DFT results

| Crystal | Space group | Theory | Result |
|---|---|---|---|
| GaN | - | PBE | volume of the unit cell 47.00 Å³; number of formula units Z 2 |
| Ir3Ca5O12 | No. 189 | PBE | volume of the unit cell (20 atoms) 250.4 Å³ |
| Al9Ag5Cu | No. 5 | r²SCAN | volume of the unit cell (Z = 2) 477.4 Å³ |
| PtCs2C2 | No. 164 | PET-OMAD-S (machine-learned potential) | volume of the unit cell (5 atoms) 140.1 Å³ |
| MgHg3Te4 | P-43m | PET-OMat-S (machine-learned potential) | volume of the unit cell 290.4 Å³; number of formula units Z 1 |
| B11 TiAu | P4/nmm | AM05 | volume of the unit cell (4 atoms) 65.57 Å³; volume per atom 16.39 Å³ |
| AsAl2BN4 | No. 6 | PBE | volume of the unit cell 78.49 Å³; number of atoms in the cell 8 |
| YZr2Nb | P4/mmm | r²SCAN | volume of the unit cell (Z = 1) 96.32 Å³ |
| Ni | - | PBE | volume of the unit cell 43.51 Å³; number of atoms in the cell 4 |
| alpha-quartz SiO2 | No. 152 | PBEsol | volume of the unit cell (9 atoms) 112.5 Å³ |
| NaCl-type SrSe | - | PET-OMAD-S+D3(BJ) (machine-learned potential) | volume of the unit cell (8 atoms) 228.2 Å³ |
| Zn2HgCdTe4 | No. 111 | PBEsol | volume of the unit cell 247.7 Å³; number of formula units Z 1; volume per atom 30.96 Å³ |
| Ga2Ni2ScCa | No. 164 | MACE-MPA-0 (machine-learned potential) | volume of the unit cell 110.0 Å³; number of atoms in the cell 6; volume per atom 18.33 Å³ |
| CuRuW | No. 107 | r²SCAN | volume of the unit cell (6 atoms) 82.59 Å³ |
| KYScTaO6 | P4mm | PBE+D3(BJ) | volume of the unit cell 130.5 Å³; number of formula units Z 1 |
| BiPd6Mn3 | No. 11 | r²SCAN | volume of the unit cell (20 atoms) 318.2 Å³ |
| hexagonal diamond Sn | P63/mmc | PET-OMAD-S (machine-learned potential) | volume of the unit cell (4 atoms) 139.1 Å³ |
| SnMgLa | No. 194 | r²SCAN | volume of the unit cell (12 atoms) 345.0 Å³; volume per atom 28.75 Å³ |
| ordered ScAs0.5Sb0.5 | No. 166 | mBEEF | volume of the unit cell (hexagonal axes, 12 atoms) 274.3 Å³ |
| Sb2AsPO10 | No. 5 | PET-OMAD-S (machine-learned potential) | volume of the unit cell 368.0 Å³; number of formula units Z 2; volume per atom 13.14 Å³ |
| Ni3Se2S4 | No. 14 | r²SCAN | volume of the unit cell (18 atoms) 331.6 Å³ |
| GaSb | - | PBE | volume of the unit cell (8 atoms) 240.0 Å³; volume per atom 29.99 Å³ |
| PtCoNi6 | No. 187 | PBEsol | volume of the unit cell 88.81 Å³; number of atoms in the cell 8; volume per atom 11.10 Å³ |
| 33R-SiC | No. 160 | PET-OMat-S (machine-learned potential) | volume of the unit cell (hexagonal axes) 692.2 Å³; number of formula units Z 33; volume per atom 10.49 Å³ |